With DFT (r2SCAN), we obtain for ZnSrOS in P2<sub>1</sub>2<sub>1</sub>2<sub>1</sub>, No. 19 an electron mass parallel to the b-axis of 0.28 mₑ, an effective electron mass in the c direction of 0.31 mₑ and a m<sub>e</sub>*[100] of 0.33 mₑ.
Calculations on Sn<sub>4</sub>Pt<sub>2</sub>Ca<sub>3</sub> in C2/m, No. 12 with DFT (r2SCAN) yield a number of electrons in occupied 5d states per Pt atom of 9.2, a centre of gravity of the occupied Pt 5d states with respect to the Fermi energy of -3.36 eV, a number of electrons in occupied 5s states per Sn atom of 1.6, a centre of gravity of the occupied Sn 5s states with respect to the Fermi energy of -7.55 eV, a number of electrons in occupied 5p states per Sn atom of 3.2 and a centre of gravity of the occupied Sn 5p states with respect to the Fermi energy of -2.75 eV.
With DFT (r2SCAN), we obtain for Rb<sub>3</sub>Al<sub>2</sub>P<sub>3</sub>O<sub>12</sub> in Cmc2<sub>1</sub>, No. 36 a max. polar LO freq. of 1232 cm^-1.
With DFT (r2SCAN), we obtain for ReScSr<sub>2</sub>O<sub>6</sub> in P2<sub>1</sub>/c, No. 14 a net magnetization of 0.0 μ_B/atom.
With PET-MAD-S 1.6 (machine-learned potential), we obtain for LaPdAs in P-6m2 a mean atomic volume of 22 Å3/atom.
Calculations on electrons as charge carriers in ZrSe<sub>3</sub> in Cmcm, No. 63 with HSE06 + SOC yield a Seebeck coefficient (1e+18 cm⁻³ doping, 900 K) of -532 μV K⁻¹, a Seebeck coefficient (1e+19 cm⁻³ doping, 900 K) of -475 μV K⁻¹, a Seebeck coefficient (1e+20 cm⁻³ doping, 900 K) of -282 μV K⁻¹ and a Seebeck coefficient (1e+21 cm⁻³ doping, 900 K) of -120 μV K⁻¹.
With DFT (r2SCAN), we obtain for CuPt<sub>2</sub>Ti in Pmmn, No. 59 a theoretical fundamental gap including spin–orbit effects of 0.00 eV.
Calculations on GaMnBa<sub>2</sub>Se<sub>5</sub> in Cmc2<sub>1</sub>, No. 36 with r2SCAN+rVV10 yield a mean atoms-in-molecules (AIM) basin volume for Ba of 26.5 Å3, a mean atoms-in-molecules (AIM) basin volume for Mn of 12.2 Å3, a mean atoms-in-molecules (AIM) basin volume for Ga of 14.6 Å3 and a mean atoms-in-molecules (AIM) basin volume for Se of 33.4 Å3.
With r2SCAN+rVV10, we obtain for Y<sub>2</sub>P in R-3m, No. 166 an imaginary dielectric function ε<sub>2</sub> (interband only) at 0.5 eV of 9.0, an imaginary dielectric function ε<sub>2</sub> (interband only) at 0.75 eV of 19, an imaginary dielectric function ε<sub>2</sub> (interband only) at 1 eV of 21, an imaginary dielectric function ε<sub>2</sub> (interband only) at 1.25 eV of 19, an imaginary dielectric function ε<sub>2</sub> (interband only) at 1.5 eV of 16 and an imaginary dielectric function ε<sub>2</sub> (interband only) at 2 eV of 5.4.
With DFT (r2SCAN), we obtain for ZrHfBa<sub>2</sub>N<sub>4</sub> in P4mm, No. 99 (remark: signs depend on the cell's orientation) a clamped-ion electro-optic coefficient r<sub>51</sub> of 0.41 pm/V, a clamped-ion electro-optic coefficient r<sub>33</sub> of -0.78 pm/V and a clamped-ion electro-optic coefficient r<sub>13</sub> of 0.42 pm/V.
With DFT (r2SCAN), we obtain for Au<sub>3</sub>Ca<sub>2</sub>Ge<sub>2</sub> in C2/m, No. 12 a N(E<sub>F</sub>) of 0.31 per eV per atom.
With r2SCAN with HSE06 band edges, we obtain for Vac<sub>F</sub> in AgBaSeF in P4/nmm, No. 129 a zero-phonon line for hole capture in charge state 0 of 2.04 eV, a Franck-Condon shift d<sub>FC</sub> for capture of a hole by a center of charge 0 of 0.49 eV, a ⟨ħω⟩ (h⁺ capture, initial q = 0) of 20 meV, a lower bound on the HR factor for hole capture at charge 0 of 24.4, a classical hole capture barrier (q = 0) of 1.24 eV and a free-to-bound emission peak (radiative hole capture, initial q = 0) of 1.56 eV.